Computed values

formula & symmetry & theory & remark & result \\
\hline
tetragonal CoPd & P4/nmm & DFT (r2SCAN) & - & cell volume (4 atoms) 51.80 Å³ \\
orthorhombic Mn2Fe4PtNi5 & Pmm2 & DFT (r2SCAN) & doubtful: it relaxed to a cell whose proportions differ from the given one's by over 8% & cell volume V 145.2 Å³; number of atoms in the cell 12 \\
Dy4Te3S4 & C2/m & DFT (r2SCAN) & - & unit cell volume (Z = 2) 609.4 Å³ \\
CoTe2 & P-3m1 & AM05 & - & unit cell volume (Z = 1) 66.34 Å³; volume per atom 22.11 Å³ \\
tetragonal NbN (niobium(III) nitride) & I41md & DFT (LDA) & - & unit cell volume 84.31 Å³; number of formula units Z 4 \\
SrCa2Ru4Si4 & I4mm & DFT (r2SCAN) & - & conventional cell volume (Z = 2) 426.4 Å³; volume per atom 19.38 Å³ \\
orthorhombic PtNi2 & Cmcm & MEAM (force field) & - & volume of the unit cell (Z = 4) 147.7 Å³ \\
orthorhombic ordered Hf0.5Ti0.5F4 & Cmmm & rev-vdW-DF2 & - & unit-cell volume (20 atoms) 258.0 Å³ \\
B19 TiPd & - & SOGGA & - & conventional cell volume 59.80 Å³; number of formula units Z 2 \\
rhombohedral KFeO3 & R-3m & DFT-PBEsol & - & unit cell volume (hexagonal axes, 30 atoms) 377.2 Å³ \\
rhombohedral NaSr2LiCl6 & R3 & vdW-DF2 & - & unit cell volume (hexagonal axes) 838.4 Å³; number of formula units Z 3 \\
Pd3B & P6322 & DFT (r2SCAN) & - & unit cell volume (Z = 2) 106.6 Å³ \\
LaZnPO & R-3m & DFT (r2SCAN) & - & unit cell volume (hexagonal axes, 24 atoms) 442.8 Å³ \\
alpha-germanium & - & DFT (r2SCAN) & - & unit cell volume (8 atoms) 183.3 Å³ \\
D019 Ti3In & P63/mmc & DFT-PBE & - & unit cell volume 145.9 Å³; number of atoms in the cell 8 \\
hexagonal chromium(I) hydride & P63/mmc & revPBE & - & volume of the conventional unit cell 27.24 Å³; number of atoms in the cell 4 \\
triclinic BaBiSnF7 & P-1 & r2SCAN+rVV10 & - & cell volume V 623.2 Å³; number of formula units Z 4 \\
tetragonal Ti3MoRu2 & P4/mmm & r2SCAN+rVV10 & - & cell volume 88.30 Å³; number of formula units Z 1; volume per atom 14.72 Å³ \\
cubic PtGeS & P213 & r2SCAN+rVV10 & - & unit cell volume 203.4 Å³; number of formula units Z 4; volume per atom 16.95 Å³ \\
cubic GaSn3Sb4 & Pm-3m & DFT (r2SCAN) & - & unit cell volume 221.9 Å³; number of formula units Z 1 \\
cubic Ca6Ni16P7 & Fm-3m & DFT (r2SCAN) & - & unit cell volume 1527 Å³; number of formula units Z 4 \\
tetragonal Fe5Pt4Ni4 & I4/m & MACE-MPA-0 (machine-learned potential) & - & unit-cell volume (26 atoms) 338.6 Å³; volume per atom 13.02 Å³ \\
Sn5C4O & R-3m & SevenNet-l3i5 (machine-learned potential) & - & unit cell volume (hexagonal axes) 429.4 Å³; number of atoms in the cell 30 \\
monoclinic Bi2MnScO6 & C2/c & hybrid DFT (HSE06) & - & conventional cell volume (Z = 4) 523.2 Å³ \\